First-principles data

compound & space group & case & functional & remark & result \\
\hline
Ag3 As1 S4 & No. 31 & Er substituting for Ag, site 2a at 0 0.15 0 & r²SCAN with HSE06 band edges & further charges may be stable; 4f levels left out & transition level above valence band (+2/0) 0.95 eV; transition level below conduction band (+2/0) 0.62 eV \\
Y6CoBr10 & P-1 & - & r²SCAN+rVV10 & - & mean Bader basin volume (Y) 16.3 Å³; mean Bader basin volume (Co) 31.4 Å³; mean Bader basin volume (Br) 38.0 Å³ \\
monoclinic rubidium lead yttrium telluride (RbPbYTe3) & P2_1/m & - & r²SCAN+rVV10 & - & mean Bader basin volume (Rb) 30.3 Å³; mean Bader basin volume (Pb) 30.2 Å³; mean Bader basin volume (Y) 16.5 Å³; mean Bader basin volume (Te) 49.9 Å³ \\
tetragonal ordered Mg0.5Zn0.5SiP2 & I-4 & - & DFT-r2SCAN & - & elastic constant (C11) 132 GPa; elastic constant (C12) 59.3 GPa; elastic constant (C13) 67.3 GPa; elastic constant (C33) 120 GPa; elastic constant (C44) 63.1 GPa; elastic constant (C66) 57.3 GPa \\
tetragonal intermetallic MoCo2Ru & P4/mmm & - & DFT-r2SCAN & - & interband ε2 (3 eV) 29; interband ε2 (5 eV) 7.4 \\
hexagonal BN & - & Sb_B center & DD-RSH-CAM & - & emission width at 300 K (electron capture at charge +1) 0.67 eV \\
ScPdSn & P-62m & - & PET-OMAD-S (machine-learned potential) & - & volume 18.9 Å³/atom \\
hexagonal intermetallic Zr3PtCu2Al3 & P-62m & - & DFT-r2SCAN & - & resistivity rise at 300 K 0.37 % per K; resistivity at 77 K 7.0 μΩ cm; resistivity of 8nm wire along best of three axes at 300 K 40 μΩ cm; current weighted mean free path at 300 K 5.6 nm; Drude lifetime at 300 K 15 fs; electronic thermal conductivity by Wiedemann Franz at 300 K 15 W/(m K) \\
Ga3Al4 & Immm & - & DFT-r2SCAN & - & resistivity times mean free path along worst axis 6.00 ×10⁻¹⁶ Ω m² \\
tetragonal ruthenium aluminum silicide (Ru2AlSi) & P4/mmm & - & DFT-r2SCAN & - & field gradient Vzz (Ru) -0.29 ×10²¹ V/m²; field gradient's asymmetry (Ru) 0.00; quadrupole coupling size (Ru) 3.26 MHz; highest NQR line (Ru) 0.978 MHz; field gradient Vzz (Al) 0.65 ×10²¹ V/m²; field gradient's asymmetry (Al) 0.00 \\
monoclinic scandium niobium carbide (Sc2Nb2C3) & C2/m & - & DFT-r2SCAN & - & formation energy -0.68 eV/atom \\
hexagonal copper selenide (CuSe) & P6_3mc & - & DFT-r2SCAN & - & reflectance (450 nm) 20 %; reflectance (550 nm) 71 %; reflectance (633 nm) 84 %; reflectance (650 nm) 85 % \\
Cr2SnTeO8 & Cmmm & (112) surface, ending in 4 O over Cr2SnTe & r²SCAN+U & - & moment within spheres of topmost atoms (Cr) 2.27 μB \\
rhombohedral manganese cobalt silicide (MnCo3Si4) & R3 & - & DFT-r2SCAN & - & bulk modulus 229 GPa \\
hexagonal intermetallic Zr3Pd2PtAl3 & P-62m & - & DFT-r2SCAN & - & interband ε2 (0.5 eV) 21; interband ε2 (0.75 eV) 31; interband ε2 (1 eV) 28; interband ε2 (1.25 eV) 30; interband ε2 (1.5 eV) 31; interband ε2 (2 eV) 26 \\
hexagonal chromium telluride (CrTe2) & P6_3/mmc & - & rVV10 & not the ground state; doubtful & lowest optical phonon at the zone centre (negative if imaginary) 14.88 cm⁻¹ \\